At the PBEsol with the coupling to phonons level, Ti3Al [P63/mmc] shows a Sommerfeld coefficient γ of 5.46 mJ/(mol K²). According to DFT (PBE), GdCuOSe [P4/nmm, no. 129] has an energy of formation of -1.95 eV per atom.